Calculated properties

| crystal | symmetry | case | method | fractional contribution of the wave-like channel to κ_ph at T = 300 K from the BTE using a machine-learning potential (MLP) [%] | relative contribution of four-phonon processes to the scattering of heat-carrying modes at 300 K, from the Boltzmann transport equation with a machine-learned potential [%] | mean free path above which phonons carry half of the heat at 300 K (Boltzmann transport, machine-learned potential) [nm] | κ_lat (a axis, 300 K, MLIP-BTE) [W m⁻¹ K⁻¹] | b-axis lattice thermal conductivity at 300 K (machine-learned interatomic potential, phonon BTE) [W m⁻¹ K⁻¹] | lattice thermal conductivity κ_L in the c direction at 300 K from the phonon BTE with a machine learning interatomic potential [W m⁻¹ K⁻¹] |
|---|---|---|---|---|---|---|---|---|---|
| LaBiO3 | R3c, rhombohedral | temperature: 300 | Boltzmann equation in PET-MAD, on a structure that the potential relaxed and DFT didn't | 34.11 | 14.5 | 4.0 | 1.94 | 1.94 | 1.54 |